Computed values

According to DD-RSH-CAM, magnesium substituting for aluminum in wurtzite AlSb has a transition level ε(0/−1) measured from the VBM of 0.05 eV and a transition level ε(0/−1) measured down from the CBM of 1.64 eV. According to HSE06, the hafnium self-interstitial in HfOS (P2_13) has a transition level ε(+1/0) measured from the VBM of 3.31 eV and a transition level ε(+1/0) measured down from the CBM of 0.70 eV. At the HSE06 level, the bromine self-interstitial in ThNBr (P4/nmm) shows a transition level ε(+1/−1) measured from the VBM of 0.56 eV and a transition level ε(+1/−1) measured down from the CBM of 3.07 eV. At the HSE06 level, hafnium substituting for zirconium neighboring germanium substituting for zirconium in monoclinic ZrO2 (P2_1/c) shows a transition level ε(+1/0) measured from the VBM of 0.59 eV, a transition level ε(+1/0) measured down from the CBM of 4.62 eV, a transition level ε(0/−2) measured from the VBM of 3.70 eV and a transition level ε(0/−2) measured down from the CBM of 1.50 eV. At the HSE06 level, calcium substituting for silicon in 3C-SiC (F-43m) (remark: further charges may be stable) shows a transition level ε(+1/0) measured from the VBM of 0.77 eV, a transition level ε(+1/0) measured down from the CBM of 1.46 eV, a transition level ε(0/−1) measured from the VBM of 1.28 eV, a transition level ε(0/−1) measured down from the CBM of 0.95 eV, a transition level ε(−1/−2) measured from the VBM of 1.78 eV and a transition level ε(−1/−2) measured down from the CBM of 0.45 eV. According to r²SCAN, Ga on Hf's site next to Ta on Hf's site in HfZrO4 (Pc) (an ordered alloy) has a transition level ε(+1/0) measured from the VBM of 0.10 eV, a transition level ε(0/−1) measured from the VBM of 4.20 eV and a transition level ε(−1/−2) measured from the VBM of 4.23 eV. At the r²SCAN level, Y on Al's site next to a vacancy of Al in wurtzite AlN (P63mc) (remark: Y_Al–v_Al can rearrange into a lower defect) shows a transition level ε(0/−1) measured from the VBM of 1.17 eV, a transition level ε(−1/−2) measured from the VBM of 1.79 eV and a transition level ε(−2/−3) measured from the VBM of 2.40 eV. According to r²SCAN with HSE06 band edges, Mg on Ga's site in Ag2GaBSe4 (I-4) has a transition level ε(0/−1) measured from the VBM of 0.06 eV and a transition level ε(0/−1) measured down from the CBM of 1.87 eV. According to r²SCAN with HSE06 band edges, aluminum substituting for magnesium in double perovskite Ca2MgWO6 (remark: further charges may be stable) has a transition level ε(+1/0) measured from the VBM of 4.01 eV and a transition level ε(+1/0) measured down from the CBM of 0.83 eV. At the HSE06 level, carbon substituting for arsenic in luzonite-type InGa3As4 shows a transition level ε(0/−1) measured from the VBM of 0.03 eV and a transition level ε(0/−1) measured down from the CBM of 0.97 eV. At the r²SCAN with HSE06 band edges level, zirconium substituting for yttrium in rock salt YN (remark: further charges may be stable; Its formation energy is below zero at every Fermi level, so either the crystal takes up this defect in bulk, or a competing phase that would limit it isn't listed) shows a transition level ε(+1/0) measured from the VBM of 1.10 eV and a transition level ε(+1/0) measured down from the CBM of 0.00 eV. According to HSE06, thallium substituting for lead in PbTiO3 (C2/c) has a transition level ε(+1/−1) measured from the VBM of 1.00 eV and a transition level ε(+1/−1) measured down from the CBM of 2.86 eV. At the r²SCAN with HSE06 band edges level, a vacancy on the oxygen sublattice in Ca2ZnO3 (Cmc2_1) (position 4a, x/a = 0, y/b = 0.37, z/c = 0.05) (remark: further charges may be stable) shows a transition level ε(+2/+1) measured from the VBM of 2.45 eV, a transition level ε(+2/+1) measured down from the CBM of 1.62 eV, a transition level ε(+1/0) measured from the VBM of 2.47 eV and a transition level ε(+1/0) measured down from the CBM of 1.60 eV. At the r²SCAN level, As on Ga's site next to As on Ga's site in zinc-blende GaAs (F-43m) (remark: the host may rearrange around As_Ga–As_Ga(0)) shows a transition level ε(+2/0) measured from the VBM of 0.50 eV. At the HSE06 level, Li on Mg's site in orthorhombic MgSiN2 (Pna21) (remark: further charges may be stable) shows a transition level ε(0/−1) measured from the VBM of 0.72 eV and a transition level ε(0/−1) measured down from the CBM of 4.81 eV. According to r²SCAN+rVV10 with HSE06 band edges, the sodium self-interstitial in CsNaTe (P4/nmm) has a transition level ε(+1/0) measured from the VBM of 2.84 eV and a transition level ε(+1/0) measured down from the CBM of 0.06 eV. At the HSE06 level, an interstitial hydrogen atom neighboring tin substituting for germanium in zinc blende SiGe (F-43m) (modeled as an ordered alloy) (remark: Sn_Ge–H_i(+1) can rearrange into a lower defect) shows a transition level ε(+1/−1) measured from the VBM of 0.46 eV and a transition level ε(+1/−1) measured down from the CBM of 0.64 eV. According to HSE06, lithium substituting for gallium neighboring germanium substituting for gallium in GaN has a transition level ε(+1/0) measured from the VBM of 0.24 eV, a transition level ε(+1/0) measured down from the CBM of 2.96 eV, a transition level ε(0/−1) measured from the VBM of 0.80 eV and a transition level ε(0/−1) measured down from the CBM of 2.40 eV. According to r²SCAN with HSE06 band edges, a vacancy on the fluorine sublattice in rhombohedral GaF3 has a transition level ε(+1/−1) measured from the VBM of 6.05 eV and a transition level ε(+1/−1) measured down from the CBM of 1.70 eV. At the HSE06 level, a vacancy on the oxygen sublattice in KZr(HPO4)(PO4) (P2/c) (4g site at (0.25, 0.29, 0.21)) (remark: further charges may be stable) shows a transition level ε(+2/0) measured from the VBM of 3.16 eV and a transition level ε(+2/0) measured down from the CBM of 3.01 eV. According to r²SCAN with HSE06 band edges, a vacancy on the selenium sublattice in Na2PtSe2 (Cmc2_1) (position 4a, x/a = 0, y/b = 0.05, z/c = 0.26) (remark: further charges may be stable) has a transition level ε(0/−1) measured from the VBM of 1.62 eV, a transition level ε(0/−1) measured down from the CBM of 0.20 eV, a transition level ε(−1/−2) measured from the VBM of 1.64 eV and a transition level ε(−1/−2) measured down from the CBM of 0.19 eV. According to HSE06, thallium substituting for silicon in a-SiN1.333 (site-averaged) (remark: this method failed its lab check in oxides; a learned potential made the glass; the carrier often lies away from the defect) has a transition level ε(0/−1) measured from the VBM of 0.71 eV and a transition level ε(0/−1) measured down from the CBM of 3.50 eV. According to HSE06, iron substituting for scandium in Ba3Sc4O9 (R-3m) (6c site (0, 0, 0.28)) has a transition level ε(+2/+1) measured from the VBM of 0.49 eV, a transition level ε(+2/+1) measured down from the CBM of 4.47 eV, a transition level ε(+1/0) measured from the VBM of 0.58 eV, a transition level ε(+1/0) measured down from the CBM of 4.38 eV, a transition level ε(0/−1) measured from the VBM of 3.15 eV and a transition level ε(0/−1) measured down from the CBM of 1.80 eV. At the DD-RSH-CAM level, a vacancy on the oxygen sublattice in Dy2OS2 (Pnma) (remark: further charges may be stable; 4f levels left out) shows a transition level ε(+2/+1) measured from the VBM of 2.30 eV, a transition level ε(+2/+1) measured down from the CBM of 1.29 eV, a transition level ε(+1/0) measured from the VBM of 2.97 eV and a transition level ε(+1/0) measured down from the CBM of 0.62 eV. According to r²SCAN+rVV10 with HSE06 band edges, germanium substituting for antimony in BaSb2F12 (P-1) (remark: further charges may be stable) has a transition level ε(0/−1) measured from the VBM of 3.99 eV and a transition level ε(0/−1) measured down from the CBM of 3.39 eV. At the HSE06 level, F on O's site in amorphous MgAl2O4 (mean over sites) (remark: this method failed its lab check; a learned potential made the glass; often metastable) shows a transition level ε(+1/0) measured from the VBM of 5.16 eV and a transition level ε(+1/0) measured down from the CBM of 0.02 eV. At the DD-RSH-CAM level, lithium substituting for cadmium in Cd2SnSiP4 (I-4) (2c site (0, 0.5, 0.25)) shows a transition level ε(0/−1) measured from the VBM of 0.03 eV and a transition level ε(0/−1) measured down from the CBM of 1.94 eV. At the HSE06 level, fluorine substituting for sulfur in Cd4Te3S (Pmm2) (remark: further charges may be stable) shows a transition level ε(+1/−1) measured from the VBM of 1.25 eV and a transition level ε(+1/−1) measured down from the CBM of 0.10 eV. According to r²SCAN+rVV10 with HSE06 band edges, a vacancy on the bismuth sublattice in BiGaTe (Cm) (position 2a, x/a = 0, y/b = 0, z/c = 0) has a transition level ε(+1/0) measured from the VBM of 0.13 eV, a transition level ε(+1/0) measured down from the CBM of 1.37 eV, a transition level ε(0/−1) measured from the VBM of 0.93 eV and a transition level ε(0/−1) measured down from the CBM of 0.57 eV. According to r²SCAN with HSE06 band edges, fluorine substituting for oxygen in SrO2 (Pnma) (4c site (0.37, 0.25, 0.57)) (remark: further charges may be stable) has a transition level ε(0/−1) measured from the VBM of 1.62 eV and a transition level ε(0/−1) measured down from the CBM of 2.63 eV. At the HSE06 level, aluminum substituting for titanium in TiGe2O6 (C2/c) (remark: further charges may be stable) shows a transition level ε(+1/−1) measured from the VBM of 1.29 eV and a transition level ε(+1/−1) measured down from the CBM of 3.84 eV. At the HSE06 level, Cl on O's site in amorphous Nb2O5 (mean over sites) (remark: this method failed its lab check; a learned potential made the glass) shows a transition level ε(+1/0) measured from the VBM of 3.73 eV, a transition level ε(+1/0) measured down from the CBM of 0.58 eV, a transition level ε(0/−1) measured from the VBM of 3.80 eV, a transition level ε(0/−1) measured down from the CBM of 0.52 eV, a transition level ε(+1/−1) measured from the VBM of 3.76 eV and a transition level ε(+1/−1) measured down from the CBM of 0.55 eV.